With r2SCAN meta-GGA, we obtain for the Sr-Mg compound SrMg (Cmcm) a unit cell volume of 315.1 Å³ and a number of formula units Z of 4.